formula  space group  system  method  defect magnetic moment μ in the q = 0 state [μB]  defect magnetic moment μ in the q = -1 state [μB]
zinc-blende GaP  F-43m  Si on P's site  HSE  1  0